Computed values

[r2SCAN] monoclinic strontium calcium hafnium oxide (Sr₃CaHf₄O₁₂) in Pm: cell volume V (20 atoms) = 268.6 Å³, volume per atom = 13.43 Å³
[SG4] orthorhombic Nb-V-Mn compound NbVMn₂ in Cmmm: cell volume V (8 atoms) = 101.7 Å³
[LDA] orthorhombic zinc antimonide (ZnSb₂) in Pna2₁: volume of the unit cell (Z = 4) = 357.9 Å³, volume per atom = 29.82 Å³
[HSE06] tetragonal Ca₄S₃Se in P4/mmm: volume of the unit cell = 191.3 Å³, number of formula units Z = 1, volume per atom = 23.92 Å³
[r²SCAN+rVV10] tetragonal indium aluminum phosphide (InAlP₂) in I4̄2d: unit cell volume = 363.8 Å³, number of formula units Z = 4
[r²SCAN+D3(BJ)] tetragonal titanium tin oxide (TiSnO₄) in I4₁md: volume of the unit cell (24 atoms) = 268.5 Å³
[r2SCAN] Mn22GeC6 in P-1: unit cell volume = 311.8 Å³, number of formula units Z = 1, volume per atom = 10.75 Å³
[r²SCAN+D3(BJ)] rhombohedral niobium molybdenum selenide (NbMoSe₄) in R3m: conventional cell volume (hexagonal axes) = 759.3 Å³, number of formula units Z = 6
[r2SCAN] Sc6WGe in Amm2: conventional cell volume (16 atoms) = 353.6 Å³
[r2SCAN] Nb7Ge in P4/nmm: unit cell volume = 282.4 Å³, number of atoms in the cell = 16
[LDA] hexagonal rubidium potassium sodium arsenide (RbKNaAs) in P6₃mc: cell volume V = 250.2 Å³, number of formula units Z = 2
[r2SCAN] tetragonal palladium indium telluride (Pd₈InTe₂) in P4mm: conventional cell volume (Z = 1) = 189.8 Å³